tetragonal Pt8Sn (I4/mmm) / optPBE-vdW / unit cell volume 293.9 Å³ / number of atoms in the cell 18
NiAuAl4 (P3m1) / r2SCAN meta-GGA / unit cell volume 89.52 Å³ / number of atoms in the cell 6
tetragonal Ti2Pd3Ag (P4/mmm) / MACE-MPA-0 (machine-learned potential) / conventional cell volume (6 atoms) 96.99 Å³
KLi3PbO4 (P-1) / r2SCAN meta-GGA / volume of the unit cell 221.2 Å³ / number of formula units Z 2
hexagonal ScZn2 (P6/mmm) / r2SCAN meta-GGA / unit cell volume 51.36 Å³ / number of atoms in the cell 3
rhombohedral Ti6Co7 (R-3m) / r2SCAN meta-GGA / conventional cell volume (hexagonal axes) 510.5 Å³ / number of formula units Z 3
monoclinic YWN3 (C2/m) / r²SCAN+SOC / unit cell volume (Z = 4) 288.0 Å³ / volume per atom 14.40 Å³
orthorhombic magnesium metasilicate (MgSiO3) (Ibam) / DFT (PBEsol) / cell volume (40 atoms) 563.6 Å³ / volume per atom 14.09 Å³